Computed values

PET-MAD, harmonic, at constant volume, on a structure that the potential relaxed and DFT didn't run on monoclinic SnIrS4 (C2/m) finished: constant-volume heat capacity CV at 298 K (MLIP, harmonic approximation) = 135.0 J/(mol K)
r2SCAN+rVV10 run on FePdTe4 (P2/m) finished: distance to the convex hull = 42 meV per atom, crystal binding energy relative to isolated atoms = 3.41 eV/atom, N(EF) = 0.59 per eV per atom, band-structure Sommerfeld coefficient γ_band = 8.34 mJ/(mol K²), mass density = 7.58 g/cm^3, formation energy per atom including spin-orbit coupling = -0.182 eV/atom